We ran rev-vdW-DF2 on monoclinic TeAsBr (C2/m) and found that its calculated smallest valence-to-conduction band gap at the same k-point is 0.886 eV.
We ran r2SCAN meta-GGA on monoclinic CaBi2Ta2O9 (calcium bismuth tantalate) (C2/m) and found that its dE_g/dP is 2.1 meV/GPa, its calculated band-gap deformation potential dE_g/d ln V is -0.14 eV, its calculated derivative of the smallest direct gap with respect to ln V is 0.94 eV and its bulk modulus −V(∂P/∂V) is 66.9 GPa.
When a substitutional P impurity at the S site (PS) in rhombohedral NaLuS2 (sodium lutetium sulfide) (R-3m) (growth conditions giving the lowest defect formation energy) is calculated with r2SCAN with HSE06 band edges (remark: further charges may be stable), the energy of defect formation with the Fermi level at the gap centre is 1.15 eV.
We ran r2SCAN+D3(BJ) on HfTiBr3Cl3 (P31m) (3 + 3 superlattice) and found that its electronic DOS in a window of about ±0.4 eV centered on the Fermi energy is 0.415 states/eV per atom.
When triclinic C16H16N2O (P-1) is calculated with r2SCAN+rVV10, the number of 2p electrons per nitrogen atom in filled states is 2.8 and the nitrogen 2p band centre (filled states only, valence band top at zero) is -6.13 eV.
We ran r2SCAN with HSE06 band edges on a substitutional Ba impurity at the Rb site (BaRb) in ABW-type RbAlSiO4 (growth conditions giving the lowest defect formation energy) (remark: further charges may be stable) and found that its energy of defect formation with the Fermi level at the gap centre is -1.02 eV.
We ran r2SCAN meta-GGA on tetragonal V2MoRh (P4/mmm) and found that its magnetisation μ_0M is 0.16 T and its spin polarization of the density of states at the Fermi level is 41 %.
When the interface between Al(001) and C54-type TiSi2(010) is calculated with r2SCAN+rVV10, the work of separation is 2.37 J m-2, the metal–substrate work of adhesion W_a (not exceeding 2σ_metal) is 2.37 J m-2, the contact angle is 13 degrees and the interfacial separation is 1.41 angstrom.